Mg2AgGa3 (space group Fmmm); r2SCAN; ΔHf: -0.12 eV per atom
chalcopyrite ZnSiP2 (space group I-42d); r2SCAN; ordinary refractive index: 3.076; index of refraction for c-polarized light: 3.091; vs measured: refractive index = 3.06 (at 900 nm, in the basal plane, 300 K)
CaY (space group P-3m1); r2SCAN; Im ε_inter at ħω = 0.5 eV: 35; Im ε_inter at ħω = 0.75 eV: 27; Im ε_inter at ħω = 1 eV: 26; Im ε_inter at ħω = 1.25 eV: 26; Im ε_inter at ħω = 1.5 eV: 22; Im ε_inter at ħω = 2 eV: 15
PdCrGeO6 (space group P42nm); r2SCAN (remark: without LO-TO splitting); highest-frequency Γ mode without LO–TO splitting: 792 cm-1
CsGdO2 (space group P63/mmc); HSE06; calculated minimum vertical gap between the valence and conduction bands: 4.20 eV
ZrNF (space group R-3m); AFQMC on cohesion (with the RPA's size correction); atomisation energy per atom calculated with AFQMC: 6.588 eV per atom; proportion of the cohesion energy arising from correlation effects: 35 %
BaSr4Pd (space group C2/m); r2SCAN; local magnetic moment on Ba: 0.04 Bohr magnetons
Cs3In2Cl9 (space group R-3c), neutral In vacancy, In-rich; r2SCAN+rVV10; energy of formation: 6.77 eV
AgGeS2 (space group Pmn21); r2SCAN; ρλ product along the least favorable axis: 888 ×10⁻¹⁶ Ω m²
BaLa2Mg9 (space group R-3m); r2SCAN; ΔHf: -0.10 eV per atom
melt-quenched amorphous Al0.55Si0.45O1.574N0.1; r2SCAN+rVV10 (remark: a learned potential made the glass); average Z*(Al): 2.74 e; average Z*(N): -1.99 e; average Z*(O): -1.73 e; average Z*(Si): 3.16 e
NiSb(0001)/RuGa2(001) interface; r2SCAN+rVV10 with HSE06 band edges (remark: this method failed a lab check: a barrier's change between two metals on one substrate); Ec − EF at the interface: 0.861 eV; EF − Ev at the interface: -0.272 eV
Cs2Ag3 (space group Immm); PBEsol; density ρ: 6.12 g/cc; energy above the convex hull of competing phases: 86 meV/atom; D(EF): 0.26 per eV per atom
Ca4PdO6 (space group R-3c), holes; HSE06 + spin-orbit coupling; thermoelectric power at 300 K and a carrier density of 1e+18 cm⁻³: 734 uV/K; thermoelectric power at 300 K and a carrier density of 1e+19 cm⁻³: 537 uV/K; thermoelectric power at 300 K and a carrier density of 1e+20 cm⁻³: 342 uV/K; thermoelectric power at 300 K and a carrier density of 1e+21 cm⁻³: 163 uV/K
NiCoP4O12 (space group C2/c), at 600 K; r2SCAN+U; lattice contribution to the thermal conductivity: 1.2 W/(m·K); κL (isotopically pure): 1.2 W/(m·K); lattice thermal conductivity at a grain size of 100 nm: 1.2 W/(m·K); lattice thermal diffusivity αL: 0.41 mm²/s; volumetric specific heat at constant volume: 2.99 MJ/(m³ K); specific-heat-weighted anharmonic phonon linewidth in percent of frequency: 6.4
α-HoSF, holes; HSE06; thermoelectric power at 600 K and a carrier density of 1e+18 cm⁻³: 651 uV/K; thermoelectric power at 600 K and a carrier density of 1e+19 cm⁻³: 452 uV/K; thermoelectric power at 600 K and a carrier density of 1e+20 cm⁻³: 257 uV/K; thermoelectric power at 600 K and a carrier density of 1e+21 cm⁻³: 88 uV/K
Ta4Mo2RuCo (space group R-3m); r2SCAN; N(E) within ~0.4 eV of EF: 0.402 states/eV per atom; degree of spin polarisation around EF: 26.92 %; max. atomic spin moment ms: 1.529 Bohr magnetons
RaTaF7 (space group P21/m); r2SCAN; effective mass of electrons: 17.00 m₀
C30H26Cu3N4O10 (space group P-1); r2SCAN+rVV10; C 2p electron count per atom (filled states): 2.7; occupied C 2p band center relative to the valence band maximum: -5.84 eV; O 2p electron count per atom (filled states): 4.7; occupied O 2p band center relative to the valence band maximum: -5.10 eV
Rb2BO3 (space group P63/mmc); HSE06; calculated minimum vertical gap between the valence and conduction bands: 2.14 eV
Sr3Ge2As4 (space group P21/c); r2SCAN+rVV10; energy above the ground-state hull: 0.0 meV/atom; energy of cohesion: 3.88 eV per atom; density ρ: 4.81 g/cc
C24H20N4 (space group I-42m); r2SCAN+rVV10; energy above the ground-state hull: 202 meV/atom; energy of cohesion: 5.20 eV per atom; density ρ: 1.38 g/cc
Pd2Se3 (space group Pmmn); DD-r2SCANH with spin-orbit coupling; calculated E_gap: 0.67 eV
La4Bi2S9 (space group Pnma); r2SCAN+rVV10 shifted to the HSE06 gap; calculated absorption edge offset above Eg: 0.56 eV; photon energy at which the direct absorption coefficient reaches 10 μm⁻¹: 2.88 eV; direct optical absorption coefficient α at λ = 589 nm: 0.30 per μm; ideal solar cell efficiency η (thickness L = 0.5 μm, direct absorption): 13.7 %
melt-quenched amorphous Ge20Si22Te58; r2SCAN+rVV10 (remark: a learned potential made the glass); density ρ: 4.73 g/cc
YWN3 (space group R3c); r2SCAN; bandgap (r2SCAN, SOC not included): 1.89 eV
Ag2Zn3F8 (space group C2/m), sulfur substitutional on fluorine, 4i site at (0.1, 0, 0.67); r2SCAN with HSE06 band edges (remark: further charges may be stable); unpaired electron count at charge 0: 1; unpaired electron count at charge -1: 0.00
Ti10CuSn6 (space group P-31m); r2SCAN (remark: the magnetic order is undecided); magnetization M: 0.00 Bohr magnetons per atom
Ge2SeS (space group Pmc21); r2SCAN+rVV10; exfoliation energy (E_exf): 29.9 meV/Å^2; E_exf: 124 meV/atom; ionization potential of the 2D sheet: 5.25 eV; depth of the monolayer conduction band minimum below the vacuum level: 3.39 eV
Ba5Ga5Pb (space group P-6m2); r2SCAN; Ba 5p electron count per atom (filled states): 6.0; barycentre of the filled part of the Ba 5p band referenced to the Fermi energy: -14.16 eV; Ga 4s electron count per atom (filled states): 1.3; barycentre of the filled part of the Ga 4s band referenced to the Fermi energy: -5.84 eV; Ga 4p electron count per atom (filled states): 2.5; barycentre of the filled part of the Ga 4p band referenced to the Fermi energy: -2.36 eV
Ti3In2 (space group R-3m); PET-OMat-S (machine-learned potential); atomic volume: 19.1 Å^3/atom
Zr6PtZn (space group I4/mmm); r2SCAN; unscreened intraband plasma energy: 2.93 eV; lowest bare plasma energy over all polarisations: 2.68 eV; energy of the lowest plasmon mode: 16.20 eV; plasmonic figure of merit −ε′/ε″ at 633 nm: 0.41; solar energy absorption of an opaque layer: 36 %; visible transmittance T_vis at a film thickness of 10 nm: 22 %